Simulation summary

Crystal & Symmetry & Method & Remark & Result \\
\hline
cubic Cu7Pt & Fm-3m & r2SCAN+rVV10 & - & unit cell volume (32 atoms) 380.2 Å³ \\
monoclinic AuNi4 & C2/m & PBEsol & doubtful: it relaxed to a cell whose proportions differ from the given one's by over 8% & unit cell volume (Z = 2) 117.9 Å³ \\
hexagonal GaPt2 & P6_3/mmc & HSE06 & - & unit cell volume 89.79 Å³; number of formula units Z 2; volume per atom 14.97 Å³ \\
orthorhombic Cu2HfSe4Tl2 & C222 & r2SCAN+rVV10 & - & unit cell volume (Z = 2) 445.3 Å³; volume per atom 24.74 Å³ \\
Ba2ZrPbO6 & P4/mmm & PBE & - & unit cell volume (Z = 1) 156.8 Å³; volume per atom 15.68 Å³ \\
CCl3F3Si & C2/m & r2SCAN+D3(BJ) & - & unit cell volume (Z = 4) 662.0 Å³; volume per atom 20.69 Å³ \\
rhombohedral Ba3O6RbTa & R-3c & r2SCAN & - & unit cell volume (hexagonal axes) 1181 Å³; number of atoms in the cell 66 \\
tetragonal Cd2MgTe4Zn & P-42m & RPBE & - & unit cell volume 287.2 Å³; number of formula units Z 1; volume per atom 35.90 Å³ \\
Ca2ZrTiN4 & P4mm & PBEsol & - & unit cell volume 115.3 Å³; number of atoms in the cell 8 \\
rhombohedral Br2N2VY & R3m & PET-OMAD-S+D3(BJ) (machine-learned potential) & - & unit cell volume (hexagonal axes, Z = 3) 303.8 Å³ \\
orthorhombic HgMg3Te4 & Amm2 & SevenNet-l3i5+D3(BJ) (machine-learned potential) & - & unit cell volume 537.8 Å³; number of formula units Z 2 \\
rhombohedral AsGa3InSb3 & R3m & PET-OMAD-S (machine-learned potential) & - & unit cell volume (hexagonal axes, 24 atoms) 682.4 Å³ \\